| Crystal | Symmetry | Method | Result |
|---|---|---|---|
| orthorhombic AcFeO<sub>3</sub> | Imma | r2SCAN | volume of the unit cell 252.0 Å³; number of formula units Z 4 |
| hexagonal Hf<sub>2</sub>TiN | P6<sub>3</sub>/mmc | r2SCAN | volume of the unit cell (8 atoms) 129.4 Å³ |
| triclinic Fe<sub>2</sub>Si<sub>4</sub>O<sub>11</sub> | P-1 | r2SCAN+U | volume of the unit cell 237.5 Å³; number of atoms in the cell 17 |
| monoclinic CaFe<sub>3</sub>O(PO<sub>4</sub>)<sub>3</sub> | P2<sub>1</sub>/m | r2SCAN+U | volume of the unit cell 480.4 Å³; number of formula units Z 2 |
| orthorhombic Al<sub>2</sub>B<sub>4</sub>N<sub>3</sub>P<sub>3</sub> | C222 | r2SCAN | volume of the unit cell (Z = 2) 245.3 Å³ |
| CdPbTe2 | R3m | PBEsol | volume of the unit cell (hexagonal axes, Z = 6) 942.8 Å³; volume per atom 39.28 Å³ |
| tetragonal Pd<sub>10</sub>InHgSe<sub>2</sub> | I4/mmm | PBEsol | volume of the unit cell (Z = 2) 451.4 Å³; volume per atom 16.12 Å³ |
| cubic TiNi<sub>2</sub>Al | Fm-3m | PBEsol | volume of the unit cell 197.9 Å³; number of formula units Z 4 |
| Cd3HgSe4 | Amm2 | r2SCAN | volume of the unit cell 465.6 Å³; number of formula units Z 2 |
| tetragonal TiRuIrAl | P4mm | PBE | volume of the unit cell (Z = 1) 56.91 Å³ |
| tetragonal Sc<sub>2</sub>Rh<sub>4</sub>PtB<sub>2</sub>Te | P4/mbm | PBEsol | volume of the unit cell 280.2 Å³; number of atoms in the cell 20 |
| orthorhombic Nb<sub>2</sub>AsP | Imm2 | vdW-DF-C09 | volume of the unit cell 132.9 Å³; number of formula units Z 2 |
| InBSb2 | R3m | PET-MAD-S 1.6 (machine-learned potential) | volume of the unit cell (hexagonal axes, 12 atoms) 307.1 Å³ |
| CuPt-ordered InGaP<sub>2</sub> | - | PBE | volume of the unit cell (hexagonal axes) 283.5 Å³; number of formula units Z 3 |
| Ag2SnSe3 | Cc | r2SCAN | volume of the unit cell 644.2 Å³; number of formula units Z 4 |
| KAuCl4 | C2/c | r2SCAN | volume of the unit cell 668.2 Å³; number of atoms in the cell 24; volume per atom 27.84 Å³ |